Computed values

Task: estimate the DFT (PBEsol) result for Pd6NiIn5 (Immm).
Answer: E_form -0.44 eV/atom

Q: What does hybrid DFT (HSE06) give for Rb5KI6 (C2/m)?
A: The computed smallest valence-to-conduction band separation at the same k-point is 4.93 eV, the computed fundamental gap including spin–orbit effects is 4.59 eV and the computed smallest same-k valence-to-conduction gap with SOC is 4.59 eV.

Task: estimate the DFT (r2SCAN) result for LiNbO3-type magnesium metastannate.
Answer: mass per unit volume 5.70 g/cm3 and cohesive energy E_c 5.01 eV/atom

Task: estimate the DFT (r2SCAN) result for Hf6C3N (C2).
Answer: mass per unit volume 12.66 g/cm3, mean NN distance 2.245 Å, unit-cell parameter a 5.618 Å, cell parameter along the b axis 9.834 Å, cell length c 5.616 Å and conventional-cell β 108.6 degrees

Q: What does DFT (r2SCAN) give for PbInO(AsO4) (C2/c, No. 15)?
A: The distance to the convex hull is 2 meV atom⁻¹, the cohesive energy E_c is 4.36 eV/atom, the mass per unit volume is 6.88 g/cm3 and the ΔE_f with SOC is -1.527 eV/atom.

Task: estimate the r²SCAN with HSE06 band edges result for Al incorporated on the Ti sublattice in TiSi2O6 (C2/c, No. 15).
Answer: zero-phonon line energy E_ZPL for capture of an electron by the defect with charge 0 3.80 eV, Franck-Condon shift d_FC for capture of an electron by a center of charge 0 1.32 eV, mean phonon energy E_ph for capture of an electron by the 0 charge state 84 meV, lower limit of the Huang-Rhys parameter for electron capture at q = 0 15.8, classical CC-diagram barrier to nonradiative electron trapping by a defect of charge 0 1.16 eV and peak photon energy emitted if electron capture by the 0 charge state is radiative 2.47 eV

Q: What does hybrid DFT (HSE06) give for PdSe4S2Br2 (P-1)?
A: The computed smallest valence-to-conduction band separation at the same k-point is 1.77 eV and the computed fundamental gap including spin–orbit effects is 1.76 eV.

Task: estimate the DFT (r2SCAN) result for LiSrP (P6_3/mmc, No. 194) (at 300 K).
Answer: lattice thermal conductivity along the a axis within a single 100 nm grain 2.5 W m⁻¹ K⁻¹, grain-interior phonon thermal conductivity parallel to b at 100 nm grain size 2.5 W m⁻¹ K⁻¹ and lattice thermal conductivity along the c axis within a single 100 nm grain 2.5 W m⁻¹ K⁻¹

Task: estimate the DFT (r2SCAN) result for CdSe(0001) contacted by PtAl2.
Answer: γ_int 0.26 J m-2

Q: What does HSE06+BSE give for magnesium metasilicate post-perovskite (Cmcm, No. 63)?
A: The E_B of the lowest-lying direct exciton is 0.602 eV, the excitation energy of the lowest-lying bright excitonic state is 6.315 eV and the refractive index at 589 nm including excitonic effects is 1.787.
In the lab, MgSiO3 (enstatite (orthorhombic)) shows a refractive index of 1.65 (at 589 nm, single value).

Q: What does r²SCAN+rVV10 give for MnMo6Te6 (C2/m, No. 12)?
A: The bare plasma frequency ω_pl is 1.73 eV, the rms Fermi velocity ⟨v_F²⟩^(1/2) is 4.91 ×10⁵ m/s, the ρλ is 88.6 ×10⁻¹⁶ Ω m², the minimum plasma frequency is 0.36 eV, the maximum plasma energy ħω_p is 2.87 eV and the best-axis ρλ is 34.3 ×10⁻¹⁶ Ω m².

Task: estimate the DFT (r2SCAN) result for CePaO4 (I41/amd).
Answer: DOS at the Fermi level 0.32 per eV per atom

Q: What does DFT (r2SCAN) give for iron tetrafluoride (P2_1/c, No. 14)?
A: The magnetic moment per atom is 0.00 μB/atom.

Task: estimate the DFT (r2SCAN) result for Y2CoNiAl4 (Amm2).
Answer: DOS at the Fermi level 0.61 per eV per atom

Task: estimate the BLYP result for a (10-11)-oriented BaMg2Ag2Ga2 surface (R-3m, No. 166) (11.6 Å film).
Answer: electron work function 2.76 eV

Q: What does DFT (r2SCAN) give for Ag5(PO4)Se (P4/nmm, No. 129)?
A: The V_zz(Se) is 7.35 ×10²¹ V/m² and the EFG asymmetry (Se) is 0.00.

Q: What does r²SCAN with spin–orbit coupling give for AgPt2Se3 (P-3m1, No. 164) (remark: The undoped crystal's own electrons and holes change the coefficient by 10 μV/K or more up to 10¹⁹ per cm³ at 300 K, up to 10²⁰ at 600 K and up to 10²¹ at 900 K, and the second set's often at heavier doping and lower temperature too. Those values, of which some even have their sign reversed, hang on the gap, and on giving electrons and holes the same relaxation time. r2SCAN usually makes a gap too narrow. HSE06 gives these bands a gap of 0.55 eV)?
A: The Seebeck coefficient along a at zero doping and T = 300 K is -377 μV K⁻¹, the Seebeck coefficient along a at zero doping and T = 600 K is -247 μV K⁻¹, the Seebeck coefficient along a at zero doping and T = 900 K is -209 μV K⁻¹, the undoped c-axis Seebeck coefficient at 300 K is -216 μV K⁻¹, the undoped c-axis Seebeck coefficient at 600 K is -126 μV K⁻¹ and the undoped c-axis Seebeck coefficient at 900 K is -101 μV K⁻¹.

Task: estimate the r²SCAN+rVV10 with HSE06 band edges result for the monoclinic Nb2O5(100)/monoclinic ScAl3N4(010) [wurtzite (11-20)] interface.
Answer: hole barrier from Nb2O5 into ScAl3N4 -0.706 eV and electron barrier from ScAl3N4 into Nb2O5 -1.64 eV

Task: estimate the r²SCAN+U result for Na4AlV3O8 (C2/m, No. 12).
Answer: m* of holes at 4° from the a-axis 2.3 m_0, hole effective mass along the b axis 3.2 m_0 and hole mass 4° off the ab-plane normal 22 m_0

Q: What does DFT (r2SCAN) give for a (010)-oriented LaMnSi2 surface (Cmcm, No. 63) (slab: large)?
A: The E_ads(N) from r2SCAN is -1.29 eV.

Q: What does DFT (r2SCAN) give for RuWO5 (C2/c, No. 15)?
A: The mass per unit volume is 7.028 g/cm3, the mean NN distance is 1.879 Å, the unit-cell parameter a is 8.323 Å, the cell parameter along the b axis is 6.327 Å, the cell length c is 7.283 Å and the conventional-cell β is 115.9 degrees.

Task: estimate the HSE06 with spin–orbit coupling result for BaP4Te2 (Pnma, No. 62).
Answer: 900 K intrinsic carrier concentration 6.8e+15 cm^-3

Q: What does vdW-DF3-opt2 give for ZrNb2MoS8 (P3m1, No. 156)?
A: The average volume per atom is 19.6 Å3/atom.

Q: What does r²SCAN+rVV10 give for the 121Sb Mössbauer spectrum of SnSbAsSe (R3m)?
A: The δ_IS (Sb, rel. to InSb) is -2.59 mm/s, the e²qQ for Sb is 8.07 mm/s, the V_zz(Sb) is -18.4 ×10²¹ V/m² and the EFG asymmetry (Sb) is 0.00.